Computed values

| crystal | space group | system | theory | remark | result |
|---|---|---|---|---|---|
| hexagonal Laves phase CeOs2 (10-10) | - | 13.8 Å film | DFT (r2SCAN) | - | nearest-neighbor distance averaged over all atoms 2.719 Å; z_max − z_min of the slab's atomic positions 12.57 Å; minimum atomic pair distance r_min 2.475 Å |
| gallium tantalate (0 1 0) | Pbcn | 17.4 Å film | hybrid DFT (HSE06) | - | nearest-neighbor distance averaged over all atoms 1.900 Å; z_max − z_min of the slab's atomic positions 16.11 Å; minimum atomic pair distance r_min 1.836 Å |
| Pd1 Sn1 U1 (10-10) | P63/mmc | 17.0 Å film | DFT (PBEsol) | - | nearest-neighbor distance averaged over all atoms 2.787 Å; z_max − z_min of the slab's atomic positions 15.70 Å; minimum atomic pair distance r_min 2.689 Å |
| Se8 Ta1 W3 | Imm2 | +1.5% uniaxial strain along [100], other dimensions held | r²SCAN+D3(BJ) | - | nearest-neighbor distance averaged over all atoms 2.539 Å; minimum first-shell distance around W 2.526 Å; maximum first-shell W–neighbour separation r_max 2.552 Å |
| InGa3P2Sb2 | P-4m2 | on the lattice of InGa3P2As2 | DFT (r2SCAN) | - | nearest-neighbor distance averaged over all atoms 2.421 Å; average distance from the Sb site to its 4 nearest neighbors 2.584 Å |
| Ba1 Bi1 O6 Rh1 (11-20) | P312 | 10.8 Å film | DFT (PBEsol) | - | nearest-neighbor distance averaged over all atoms 1.991 Å; z_max − z_min of the slab's atomic positions 10.65 Å; minimum atomic pair distance r_min 1.708 Å |
| Hf1 Nb1 Sn1 Ti1 (1 1 0) | P4mm | 7.4 Å film | DFT (r2SCAN) | - | nearest-neighbor distance averaged over all atoms 2.828 Å; z_max − z_min of the slab's atomic positions 5.640 Å; minimum atomic pair distance r_min 2.756 Å |
| Cl1 I1 Sr1 | C2/m | on the lattice of CaClI | r²SCAN+D3(BJ) | - | nearest-neighbor distance averaged over all atoms 2.945 Å; average distance from the Sr site to its 3 nearest neighbors 2.828 Å |
| Pb3 S3 Se1 Zn1 | R3m | - | DFT (r2SCAN) | doubtful: the cell's symmetry or starting geometry may have kept it from a lower structure | nearest-neighbor distance averaged over all atoms 2.861 Å; c 40.71 Å; average distance from the Zn site to its 6 nearest neighbors 2.681 Å |
| barium hexafluorostannate (0 0 1) | Fm-3m | 13.6 Å film | hybrid DFT (HSE06) | - | nearest-neighbor distance averaged over all atoms 2.044 Å; z_max − z_min of the slab's atomic positions 13.01 Å; minimum atomic pair distance r_min 1.919 Å |
| C1 Sn1 Zr2 | R-3m | on the lattice of Ti2CSn | DFT (r2SCAN) | - | nearest-neighbor distance averaged over all atoms 2.378 Å; average distance from the Zr site to its 3 nearest neighbors 2.209 Å |
| Mo3Au5 | Cmmm | on the lattice of Cr3Au5 | DFT (r2SCAN) | doubtful | nearest-neighbor distance averaged over all atoms 2.767 Å; average distance from the Mo site to its 12 nearest neighbors 2.904 Å |
| Ag3 Rb1 Se2 | P-3m1 | on the lattice of CsAg3Se2 | DFT (r2SCAN) | - | nearest-neighbor distance averaged over all atoms 2.719 Å; average distance from the Rb site to its 6 nearest neighbors 3.736 Å |
| L12 PtNi3 | Pm-3m | +2.4% shear strain between [110] and [001] | DFT (r2SCAN) | - | nearest-neighbor distance averaged over all atoms 2.541 Å; minimum first-shell distance around Pt 2.541 Å; maximum first-shell Pt–neighbour separation r_max 2.584 Å |
| Al1 Nb1 Ni2 (1 1 0) | P4/mmm | 17.6 Å film | DFT (r2SCAN) | - | nearest-neighbor distance averaged over all atoms 2.487 Å; z_max − z_min of the slab's atomic positions 16.00 Å; minimum atomic pair distance r_min 2.342 Å |
| Ag3 Mg4 Pd2 (10-10) | P-3m1 | 15.6 Å film | DFT (r2SCAN) | - | nearest-neighbor distance averaged over all atoms 2.725 Å; z_max − z_min of the slab's atomic positions 14.34 Å; minimum atomic pair distance r_min 2.551 Å |
| Ba1 Pt1 Si1 Sr1 | - | (11-20)-cut slab, about 11 Å thick (on the ordered crystal's own axes), with Ca for the outermost Ba | DFT (PBEsol) | - | nearest-neighbor distance averaged over all atoms 2.730 Å; separation of the outermost nuclei along the surface normal 8.656 Å; distance from a substituted site to the nearest host atom in the film 2.924 Å |
| NbRu6Al5 | Immm | (001) surface, 6.4 Å film | DFT (r2SCAN) | - | nearest-neighbor distance averaged over all atoms 2.574 Å; z_max − z_min of the slab's atomic positions 4.263 Å; minimum atomic pair distance r_min 2.552 Å |
| Pt3 W1 | P4/mmm | on the lattice of WNi3 | DFT (r2SCAN) | - | nearest-neighbor distance averaged over all atoms 2.519 Å; average distance from the Pt site to its 12 nearest neighbors 2.567 Å |
| Mo2 S2 Se4 W1 | Cm | -3.6% biaxial strain in the (001) plane, other dimensions held | HSE06+D3 | - | nearest-neighbor distance averaged over all atoms 2.431 Å; minimum first-shell distance around Se 2.476 Å; maximum first-shell Se–neighbour separation r_max 2.509 Å |
| N1 O3 Sc3 (0 1 0) | P21/m | 6.3 Å film | hybrid DFT (HSE06) | - | nearest-neighbor distance averaged over all atoms 2.010 Å; z_max − z_min of the slab's atomic positions 5.232 Å; minimum atomic pair distance r_min 1.974 Å |
| NiAuAl4 | P3m1 | on the lattice of NiCuAl4 | DFT (r2SCAN) | - | nearest-neighbor distance averaged over all atoms 2.561 Å; average distance from the Au site to its 12 nearest neighbors 2.751 Å |
| Al1 Ni7 (1 0 0) | I4/mmm | 3.5 Å film | DFT (r2SCAN) | - | nearest-neighbor distance averaged over all atoms 2.372 Å; z_max − z_min of the slab's atomic positions 2.050 Å; minimum atomic pair distance r_min 2.335 Å |
| Al2 Cu4 Zn3 (10-10) | P-3m1 | 3.6 Å film | DFT (r2SCAN) | - | nearest-neighbor distance averaged over all atoms 2.449 Å; z_max − z_min of the slab's atomic positions 2.345 Å; minimum atomic pair distance r_min 2.369 Å |
| 1T-molybdenum ditelluride | - | on the lattice of VTe2 | rVV10 | - | nearest-neighbor distance averaged over all atoms 2.789 Å; average distance from the Mo site to its 6 nearest neighbors 2.789 Å |
| Au1 Cu1 Mn1 Pt1 | Pmmm | on the lattice of MnIrPtAu | DFT (r2SCAN) | - | nearest-neighbor distance averaged over all atoms 2.766 Å; average distance from the Cu site to its 12 nearest neighbors 2.779 Å |
| Pb5 Se4 Te1 (1 0 0) | I4/mmm | 8.7 Å film | hybrid DFT (HSE06) | - | nearest-neighbor distance averaged over all atoms 2.894 Å; z_max − z_min of the slab's atomic positions 8.036 Å; minimum atomic pair distance r_min 2.857 Å |